{"formula": "La3Cr2N6", "sg": "I4/mmm", "xc": "r²SCAN + SOC", "magnetic anisotropy constant [MJ/m³]": 0.35, "magnetic anisotropy energy [meV per magnetic atom]": 0.16}
{"formula": "orthorhombic YMnGa2", "sg": "#63", "xc": "r²SCAN + SOC", "magnetic anisotropy constant [MJ/m³]": 0.24, "magnetic anisotropy energy [meV per magnetic atom]": 0.11, "magnetic anisotropy field [T]": 1.2, "magnetic hardness parameter": 1.04, "bound on the energy product [kJ/m³]": 56, "spin magnetisation [T]": 0.53}
{"formula": "monoclinic Ni5Pt6In", "sg": "#10", "xc": "r²SCAN + SOC", "magnetic anisotropy constant [MJ/m³]": 2.31, "magnetic anisotropy energy [meV per magnetic atom]": 0.48, "magnetic anisotropy field [T]": 13, "magnetic hardness parameter": 3.88, "bound on the energy product [kJ/m³]": 38, "spin magnetisation [T]": 0.44}
{"formula": "tetragonal Mg2Co2In", "sg": "#127", "xc": "r²SCAN + SOC", "magnetic anisotropy constant [MJ/m³]": 0.90, "magnetic anisotropy energy [meV per magnetic atom]": 0.24}
{"formula": "tetragonal VRhPdCu", "sg": "#99", "xc": "r²SCAN + SOC", "magnetic anisotropy constant [MJ/m³]": 1.13, "magnetic anisotropy energy [meV per magnetic atom]": 0.38}
{"formula": "V12MnSi3", "sg": "Pmmm", "xc": "r²SCAN + SOC", "magnetic anisotropy constant [MJ/m³]": 0.016, "magnetic anisotropy energy [meV per magnetic atom]": 0.021, "spin magnetisation [T]": 0.05}
{"formula": "monoclinic MnZrTe3", "sg": "#11", "xc": "r²SCAN + SOC", "magnetic anisotropy constant [MJ/m³]": 0.22, "magnetic anisotropy energy [meV per magnetic atom]": 0.18}
{"formula": "monoclinic Hf4Cr2In5", "sg": "#10", "xc": "r²SCAN + SOC", "magnetic anisotropy constant [MJ/m³]": 0.38, "magnetic anisotropy energy [meV per magnetic atom]": 0.27, "magnetic anisotropy field [T]": 3.8, "magnetic hardness parameter": 2.77, "bound on the energy product [kJ/m³]": 12, "spin magnetisation [T]": 0.25}
{"formula": "tetragonal FeNi2Ir", "sg": "#123", "xc": "r²SCAN + SOC", "magnetic anisotropy constant [MJ/m³]": -1.82, "magnetic anisotropy energy [meV per magnetic atom]": -0.18, "spin magnetisation [T]": 1.30}
{"formula": "triclinic FeCo3", "sg": "#2", "xc": "r²SCAN + SOC", "magnetic anisotropy constant [MJ/m³]": 0.18, "magnetic anisotropy energy [meV per magnetic atom]": 0.012, "magnetic anisotropy field [T]": 0.20, "magnetic hardness parameter": 0.21, "bound on the energy product [kJ/m³]": 323, "spin magnetisation [T]": 2.22}
{"formula": "tetragonal NbMn4Pt15", "sg": "#123", "xc": "r²SCAN + SOC", "magnetic anisotropy constant [MJ/m³]": -0.57, "magnetic anisotropy energy [meV per magnetic atom]": -0.27, "spin magnetisation [T]": 0.73}
{"formula": "tetragonal Nb5Cr4Ru", "sg": "#123", "xc": "r²SCAN + SOC", "magnetic anisotropy constant [MJ/m³]": -0.086, "magnetic anisotropy energy [meV per magnetic atom]": -0.020, "spin magnetisation [T]": 0.16}
{"formula": "tetragonal Fe4Pt5Cu", "sg": "#123", "xc": "r²SCAN + SOC", "magnetic anisotropy constant [MJ/m³]": 7.94, "magnetic anisotropy energy [meV per magnetic atom]": 1.7, "magnetic anisotropy field [T]": 16, "magnetic hardness parameter": 2.60, "bound on the energy product [kJ/m³]": 293, "spin magnetisation [T]": 1.21}
{"formula": "tetragonal CaMnIn5", "sg": "#123", "xc": "r²SCAN + SOC", "magnetic anisotropy constant [MJ/m³]": 0.11, "magnetic anisotropy energy [meV per magnetic atom]": 0.12, "magnetic hardness parameter": 1.50, "bound on the energy product [kJ/m³]": 12, "spin magnetisation [T]": 0.25}
{"formula": "monoclinic Co4Ni2Ir3", "sg": "#12", "xc": "r²SCAN + SOC", "magnetic anisotropy constant [MJ/m³]": 2.59, "magnetic anisotropy energy [meV per magnetic atom]": 0.29, "magnetic anisotropy field [T]": 5.8, "magnetic hardness parameter": 1.62, "bound on the energy product [kJ/m³]": 248, "spin magnetisation [T]": 1.12}
{"formula": "monoclinic SrCo3O6", "sg": "#12", "xc": "r²SCAN + SOC", "magnetic anisotropy constant [MJ/m³]": 0.34, "magnetic anisotropy energy [meV per magnetic atom]": 0.26}
{"formula": "tetragonal Hf5Mn4Ag", "sg": "#123", "xc": "r²SCAN + SOC", "magnetic anisotropy constant [MJ/m³]": 10.2, "magnetic anisotropy energy [meV per magnetic atom]": 5.6, "magnetic anisotropy field [T]": 76, "magnetic hardness parameter": 10.56, "bound on the energy product [kJ/m³]": 23, "spin magnetisation [T]": 0.34}
{"formula": "cubic ScCoRhSn", "sg": "#216", "xc": "r²SCAN + SOC", "magnetic anisotropy constant [MJ/m³]": -0.38, "magnetic anisotropy energy [meV per magnetic atom]": -0.15}
{"formula": "hexagonal VRhAs", "sg": "#189", "xc": "r²SCAN + SOC", "magnetic anisotropy constant [MJ/m³]": 0.24, "magnetic anisotropy energy [meV per magnetic atom]": 0.066}
{"formula": "hexagonal YFe4B", "sg": "#191", "xc": "r²SCAN + SOC", "magnetic anisotropy constant [MJ/m³]": -1.14, "magnetic anisotropy energy [meV per magnetic atom]": -0.14, "spin magnetisation [T]": 1.24}
{"formula": "tetragonal VPt2Ag", "sg": "#123", "xc": "r²SCAN + SOC", "magnetic anisotropy constant [MJ/m³]": 1.55, "magnetic anisotropy energy [meV per magnetic atom]": 0.59}
{"formula": "tetragonal Ag2MnSnTe4", "sg": "#121", "xc": "r²SCAN + SOC", "magnetic anisotropy constant [MJ/m³]": 0.057, "magnetic anisotropy energy [meV per magnetic atom]": 0.092}
{"formula": "trigonal TlMnAcBr6", "sg": "#163", "xc": "r²SCAN + SOC", "magnetic anisotropy constant [MJ/m³]": -0.018, "magnetic anisotropy energy [meV per magnetic atom]": -0.037}
{"formula": "tetragonal Fe2CoNiN", "sg": "#123", "xc": "r²SCAN + SOC", "magnetic anisotropy constant [MJ/m³]": 0.039, "magnetic anisotropy energy [meV per magnetic atom]": 0.0042, "spin magnetisation [T]": 1.71}
{"formula": "orthorhombic W2CoRh5", "sg": "#38", "xc": "r²SCAN + SOC", "magnetic anisotropy constant [MJ/m³]": 0.40, "magnetic anisotropy energy [meV per magnetic atom]": 0.27, "spin magnetisation [T]": 0.18}
{"formula": "rhombohedral Ca3CrTa3N8", "sg": "#166", "xc": "r²SCAN + SOC", "magnetic anisotropy constant [MJ/m³]": 0.022, "magnetic anisotropy energy [meV per magnetic atom]": 0.026}
{"formula": "monoclinic YMnF5", "sg": "#15", "xc": "r²SCAN + SOC", "magnetic anisotropy constant [MJ/m³]": 0.015, "magnetic anisotropy energy [meV per magnetic atom]": 0.0099}
{"formula": "VAsTe", "sg": "Immm", "xc": "r²SCAN + SOC", "magnetic anisotropy constant [MJ/m³]": 0.81, "magnetic anisotropy energy [meV per magnetic atom]": 0.30}
{"formula": "tetragonal FeNiPt4Ga2", "sg": "#123", "xc": "r²SCAN + SOC", "magnetic anisotropy constant [MJ/m³]": 6.65, "magnetic anisotropy energy [meV per magnetic atom]": 2.3, "magnetic anisotropy field [T]": 60, "magnetic hardness parameter": 10.43, "bound on the energy product [kJ/m³]": 15, "spin magnetisation [T]": 0.28}
{"formula": "orthorhombic Ni2Ir", "sg": "#71", "xc": "r²SCAN + SOC", "magnetic anisotropy constant [MJ/m³]": 17.4, "magnetic anisotropy energy [meV per magnetic atom]": 1.3, "magnetic anisotropy field [T]": 56, "magnetic hardness parameter": 6.01, "bound on the energy product [kJ/m³]": 120, "spin magnetisation [T]": 0.78}
{"formula": "YHfFe10", "sg": "Pmmm", "xc": "r²SCAN + SOC", "magnetic anisotropy constant [MJ/m³]": 0.52, "magnetic anisotropy energy [meV per magnetic atom]": 0.055, "magnetic anisotropy field [T]": 0.81, "magnetic hardness parameter": 0.50, "bound on the energy product [kJ/m³]": 506, "spin magnetisation [T]": 1.60}
{"formula": "6H-Ba3YRu2O9", "xc": "r²SCAN + SOC", "magnetic anisotropy constant [MJ/m³]": -2.86, "magnetic anisotropy energy [meV per magnetic atom]": -2.0}